orthorhombic Ba3SrZr2S4Te4 (space group Amm2)
functional: DFT (PBEsol)
unit-cell volume: 839.8 Å³
number of atoms in the cell: 28

CdCN2 (space group R-3m)
functional: PET-OMat-S (machine-learned potential)
unit-cell volume (hexagonal axes, Z = 3): 164.7 Å³

rutile-type ZrO2
functional: rigid-ion Morse (force field)
unit-cell volume (Z = 2): 76.75 Å³

hexagonal HfTiP (space group P-62m)
functional: DFT (PBEsol)
unit-cell volume (9 atoms): 140.7 Å³

GaGeF7 (space group P21/c)
functional: r²SCAN+rVV10
unit-cell volume (36 atoms): 405.0 Å³

hexagonal Li6BeAlSi (space group P-6m2)
functional: r2SCAN meta-GGA
unit-cell volume: 128.8 Å³
number of formula units Z: 1

MnNiSi (space group P63/mmc)
functional: DFT-LDA
unit-cell volume (Z = 2): 63.95 Å³

hexagonal VWSe4 (space group P-6m2)
functional: PBE+D3(BJ)
unit-cell volume: 117.3 Å³
number of atoms in the cell: 6

B1 PrAs
functional: vdW-DF3-opt2
unit-cell volume: 220.5 Å³
number of formula units Z: 4
volume per atom: 27.56 Å³

orthorhombic TiMo3 (space group Immm)
functional: PET-MAD-S 1.6 (machine-learned potential)
unit-cell volume (8 atoms): 126.7 Å³

trigonal InAuSb2 (space group P3m1)
functional: PET-OMat-S (machine-learned potential)
unit-cell volume: 132.3 Å³
number of formula units Z: 1

beta-UO3
functional: r2SCAN meta-GGA
unit-cell volume (Z = 10): 617.2 Å³

orthorhombic TiZr2NbN4 (space group Cmmm)
functional: PET-MAD-S 1.6 (machine-learned potential)
unit-cell volume (16 atoms): 179.6 Å³

tetragonal LaNiSiN (space group P4/nmm)
functional: r²SCAN+rVV10
unit-cell volume: 120.9 Å³
number of formula units Z: 2
volume per atom: 15.11 Å³

scheelite-type SrWO4
functional: r2SCAN meta-GGA
unit-cell volume: 352.1 Å³
number of atoms in the cell: 24

cubic NiLa3O (space group Pm-3m)
functional: vdW-DF2
unit-cell volume: 132.2 Å³
number of atoms in the cell: 5

tetragonal RbMgP (space group P4/nmm)
functional: r2SCAN meta-GGA
unit-cell volume: 160.1 Å³
number of formula units Z: 2

GeF2 (space group P212121)
functional: rev-vdW-DF2
unit-cell volume (12 atoms): 194.4 Å³
volume per atom: 16.20 Å³

Na2In2Se3Te (space group C2)
functional: r2SCAN meta-GGA
unit-cell volume: 514.0 Å³
number of formula units Z: 2

orthorhombic YCuSe2 (space group Pnma)
functional: r2SCAN meta-GGA
unit-cell volume (16 atoms): 375.4 Å³
volume per atom: 23.46 Å³

cubic Ti2Co (space group Fd-3m)
functional: EAM (force field)
unit-cell volume (Z = 32): 1494 Å³

hexagonal IrGa2Al6 (space group P-62m)
functional: mBEEF
unit-cell volume (Z = 1): 146.7 Å³
volume per atom: 16.30 Å³

orthorhombic Mo3Ga (space group Cmmm)
functional: PET-OMat-S (machine-learned potential)
unit-cell volume: 125.5 Å³
number of formula units Z: 2

orthorhombic Li2SrGeSe2S2 (space group Fmm2)
functional: AM05
unit-cell volume: 712.1 Å³
number of atoms in the cell: 32
volume per atom: 22.25 Å³